the learned potential PET-OMATPES, at its own relaxed structure and not DFT's gives NiBa2As2 in Pnma, no. 62 a MLIP-relaxed volume of 29.47 Å³ per atom, a ML-potential energy of formation for structures optimised with the same potential of -1.035 eV atom⁻¹ and a ML-potential decomposition energy (negative if stable, all structures relaxed with the same potential) of 79 meV per atom.

HSE06 gives a F atom occupying a Se lattice site in Zn4CdSe4S in Imm2, no. 44 (Wyckoff 4d, x = 0, y = 0.3, z = 0.27) a transition level (+1/-1) above Ev of 2.17 eV and a transition level (+1/-1) below Ec of 0.13 eV.

HSE06 predicts that Sr24Nb15O60(SeO4) in R3m has a calculated band gap of 2.4 eV.

r2SCAN predicts that a random alloy of Ru0.25Ti0.75 in P63/mmc, no. 194 (remark: The cell didn't keep the structure that is given, since the atoms of one kind of site moved 0.43 Å together, its atoms lie 0.42 Å (rms) from their sites and it was strained by 11%, so its values are those of a distorted form) has a ΔH_mix of -292.2 meV per atom, a mixing enthalpy interaction parameter of -1.559 eV per shared site, a density of 6.45 g/cm^3 and a departure of the cell volume from Vegard's law (positive if larger) of -1.2 %.

r2SCAN gives Sr2Sc2Ge2O in I4/mmm a mean Bader effective charge QB of Sr of 1.34 e, a mean Bader effective charge QB of Sc of 1.61 e, a mean Bader effective charge QB of Ge of -2.20 e and a mean Bader effective charge QB of O of -1.50 e.

r2SCAN+rVV10 predicts that BiInK in P4/nmm, no. 129 has a volume per atom of 37 Å³ per atom.

r2SCAN with spin–orbit coupling gives electrons in MgK6O4 in P63mc, no. 186 a thermoelectric power at 600 K and a carrier density of 1e+18 cm⁻³ of -514 uV/K, a thermoelectric power at 600 K and a carrier density of 1e+19 cm⁻³ of -318 uV/K, a thermoelectric power at 600 K and a carrier density of 1e+20 cm⁻³ of -140 uV/K and a thermoelectric power at 600 K and a carrier density of 1e+21 cm⁻³ of -32 uV/K.

r2SCAN gives SbO(AsO4) in P212121 an EFG tensor eigenvalue Vzz for Sb of 7.52 ×10²¹ V/m², a (Vxx − Vyy)/Vzz at the Sb site of 0.57, a Sb quadrupolar coupling constant CQ (absolute value) of 98.7 MHz, a highest Sb NQR frequency of 28.0 MHz, an EFG tensor eigenvalue Vzz for As of 2.23 ×10²¹ V/m² and a (Vxx − Vyy)/Vzz at the As site of 0.72.